Computed values

Compound  Symmetry  System  Method  Result
P4/mmm NbIr(100) on P-4m2 Ga2AsP(100) [zincblende (110)]  -  -  r2SCAN+rVV10  shortest interfacial contact distance 2.22 Å; interfacial dipole energy -0.10 eV
CrPt9Zn2  P4/mmm  -  r2SCAN  formation energy from the elements -0.37 eV per atom
C14H12CoN4O2  C2/c  -  r2SCAN+rVV10 shifted to the HSE06 gap  long-wavelength limit of the optical refractive index n∞ 1.69; electronic part of the relative permittivity (εel) 2.87; refractive index at a wavelength of 589 nm 1.72; optical birefringence (λ → ∞) 0.187; birefringence at 589 nm 0.198; Vd 34
ceria (CeO2)  -  Al_i  DD-RSH-CAM  photoluminescence linewidth at 300 K for recombination of a valence-band hole with the defect in charge state +2 0.67 eV